{"formula": "amorphous In13Se87", "xc": "r²SCAN+rVV10", "remark": "a learned potential made the glass", "harmonic vibrational heat capacity per unit mass at 100 K [J/(g K)]": 0.221, "harmonic vibrational heat capacity per unit mass at 150 K [J/(g K)]": 0.256, "harmonic vibrational heat capacity per unit mass at 200 K [J/(g K)]": 0.272, "harmonic vibrational heat capacity per unit mass at 250 K [J/(g K)]": 0.281, "harmonic vibrational heat capacity per unit mass at room temperature [J/(g K)]": 0.286, "harmonic vibrational heat capacity per unit mass at 400 K [J/(g K)]": 0.291}